First-principles data

formula, space group, system, functional, remark, substitution energy E_sub [eV]
SnZrHfSe6, -, "Ta atom occupying a Zr lattice site in a sheet, 1 in 4", r2SCAN, -, 1.96
VNi2Zn, P4/mmm, "Al substituting for Zn, 1 in 8", OFR2, doubtful: it includes the strain energy of another functional's geometry, -0.65
Ta3Ru, Pm-3n, "Pd substituting for Ru, 1 in 8", MACE-MPA-0 (machine-learned potential), -, 0.07
WNb3Si2C6, P3m1, "Ta atom occupying a Nb lattice site (site 1 of 3), 1 in 9", HSE06, doubtful: it includes the strain energy of another functional's geometry, -0.21
rock-salt SnSe, -, "Cu atom occupying a Sn lattice site, 1 in 16", TM, doubtful: it includes the strain energy of another functional's geometry, 1.33
ZnCd4Se2Te3, C2, "Sb atom occupying a Te lattice site (site 3 of 3), 1 in 9", r²SCAN+D3(BJ), doubtful: it includes the strain energy of another functional's geometry, 1.77
hexagonal RuScSi, -, "Sn atom occupying a Si lattice site (9-fold site), 1 in 9", PBEsol, -, 1.20
Pd5YMgP2, P4/mmm, "Co atom occupying a Pd lattice site (14-fold site), 1 in 20", HSE06, doubtful: it includes the strain energy of another functional's geometry, 1.09
In3Sc4N7, Imm2, "Sn atom occupying an In lattice site (site 3 of 3), 1 in 6", MACE-MPA-0 (machine-learned potential), -, 0.51
In3Ni2, P-3m1, "vanadium atom occupying a Ni lattice site, 1 in 12", PBEsol, -, 1.65
PtLi2O3, C2/m, "Mg atom occupying a Li lattice site (site 1 of 3), 1 in 12", HSE06, doubtful: it includes the strain energy of another functional's geometry, 0.43
AlNb2, I4/mcm, "Zn atom occupying an Al lattice site, 1 in 16", PBEsol, -, 0.40
Pd2Pt6B, Fm-3m, "Zn atom occupying a Pt lattice site, 1 in 24", HSE06, doubtful: it includes the strain energy of another functional's geometry, -1.60
inverse Heusler CoMn2Ge, -, "Zn atom occupying a Co lattice site, 1 in 8", PBEsol, doubtful, 1.50
Pt3Se4, R-3m, "I atom occupying a Se lattice site (site 2 of 2), 1 in 16", r2SCAN, doubtful: it includes the strain energy of another functional's geometry, 0.40
TlCsBr2, R-3m, "Te atom occupying a Br lattice site, 1 in 14", PBEsol, -, 2.82
U2PN2, P-3m1, "As atom occupying a P lattice site, 1 in 6", PET-OMat-S (machine-learned potential), -, 0.45
chalcopyrite CuInS2, I-42d, "Hf substituting for In, 1 in 8", r²SCAN+D3(BJ)-ATM, -, -0.81
In2SrP2, R-3m, "Sn atom occupying an In lattice site, 1 in 14", LDA, doubtful: it includes the strain energy of another functional's geometry, 0.89
ScYK2Te4, P2/m, "Br atom occupying a Te lattice site (next to 3 K, 1 Sc and 2 Y), 1 in 16", HSE06, doubtful: it includes the strain energy of another functional's geometry, 0.18
Al3RhRu3Ti, P4mm, "Mn atom occupying a Ti lattice site, 1 in 4", r²SCAN+rVV10, doubtful: it includes the strain energy of another functional's geometry, 1.42
Sn3Pb4Se2Te5, Cm, "Sb atom occupying a Pb lattice site (site 4 of 4), 1 in 12", HSE06, -, 1.53
Pd2PtMn, P4/mmm, "Co atom occupying a Mn lattice site, 1 in 8", r²SCAN+rVV10, doubtful: it includes the strain energy of another functional's geometry, 1.46
A15 IrMo3, -, "In atom occupying an Ir lattice site, 1 in 8", PBEsol, -, 1.16